Calculated properties

| compound | space group | functional | remark | result |
|---|---|---|---|---|
| Ti3PtB4 | Pmmm | r²SCAN | - | cell volume (Z = 1) 82.08 Å³ |
| C15H13ClN4O2 | P-1 | r2SCAN+rVV10 | - | cell volume V (70 atoms) 721.7 Å³; volume per atom 10.31 Å³ |
| AlAs₂BiGa₂ | P3m1 | GAM | - | cell volume V 338.0 Å³; number of atoms in the cell 12; volume per atom 28.16 Å³ |
| EuGeN2 | P3m1 | MACE-MPA-0 (machine-learned potential) | doubtful: it relaxed to a cell whose proportions differ from the given one's by over 8% | volume of the unit cell (Z = 1) 63.92 Å³; volume per atom 15.98 Å³ |
| NbWIrCu intermetallic | Pmm2 | r²SCAN | - | unit cell volume 59.28 Å³; number of formula units Z 1; volume per atom 14.82 Å³ |
| KRb3Cl4F4 | Amm2 | r²SCAN | - | unit-cell volume 577.8 Å³; number of formula units Z 2 |
| Rb₂Sn₂O₃ (rubidium tin oxide) | R-3m | r²SCAN | - | unit-cell volume (hexagonal axes) 489.3 Å³; number of atoms in the cell 21 |
| Be5Zr | P6/mmm | PBEsol | - | cell volume V (6 atoms) 61.42 Å³ |
| full-Heusler Ga₂LiRh | - | r²SCAN | - | conventional cell volume 216.8 Å³; number of formula units Z 4 |
| RhCu₅ intermetallic | R32 | PET-OMat-S (machine-learned potential) | - | unit cell volume (hexagonal axes, 18 atoms) 222.1 Å³; volume per atom 12.34 Å³ |
| PdPt₂Si₄ (palladium platinum silicide) | R-3m | PBEsol | - | volume of the unit cell (hexagonal axes) 331.0 Å³; number of atoms in the cell 21 |
| La3NiGa10 | Immm | r2SCAN+rVV10 | - | unit cell volume (28 atoms) 564.5 Å³; volume per atom 20.16 Å³ |
| Eu12Fe6Au | Im-3 | PBE+U | - | volume of the unit cell 1159 Å³; number of atoms in the cell 38; volume per atom 30.51 Å³ |
| RbLiZnS₂ (rubidium lithium zinc sulfide) | C2/c | r²SCAN | - | cell volume V 446.5 Å³; number of formula units Z 4 |
| Fe5N | C2221 | r²SCAN | - | cell volume V 264.0 Å³; number of formula units Z 4; volume per atom 11.00 Å³ |
| Sn5C | P3m1 | WC | - | unit cell volume 168.0 Å³; number of atoms in the cell 6 |
| Zr3Ti3Sn2P | P-62m | r²SCAN | - | conventional cell volume 174.0 Å³; number of formula units Z 1; volume per atom 19.34 Å³ |
| chalcopyrite ZnGeP2 | I-42d | PBEsol | - | unit-cell volume 315.1 Å³; number of formula units Z 4; volume per atom 19.69 Å³ |
| pyrite-type GeN₂ | - | SevenNet-l3i5+D3(BJ) (machine-learned potential) | - | unit-cell volume 105.3 Å³; number of formula units Z 4 |
| ThSe2Br2 | P-1 | r2SCAN+rVV10 | - | unit cell volume 326.2 Å³; number of atoms in the cell 10 |
| CaCl₂ (calcium chloride) | Fm-3m | r²SCAN | - | unit-cell volume (12 atoms) 299.8 Å³; volume per atom 24.98 Å³ |
| YWO₄ (yttrium tungsten oxide) | C2/c | SevenNet-0 (machine-learned potential) | - | cell volume (24 atoms) 306.6 Å³ |
| GeN₂Zn | R3m | LDA | - | conventional cell volume (hexagonal axes) 134.6 Å³; number of atoms in the cell 12 |
| Li₂O₆SiW | P4/m | PBEsol | - | cell volume 94.56 Å³; number of formula units Z 1 |